First-principles data

At the r2SCAN+U level, Li2MnF6 in P-3m1, trigonal shows an electrons per atom (filled shells, Mn 3d) of 4.6, a band centre from the valence band top (filled shells, Mn 3d) of -3.52 eV, an electrons per atom (filled shells, F 2p) of 5.6 and a band centre from the valence band top (filled shells, F 2p) of -2.05 eV.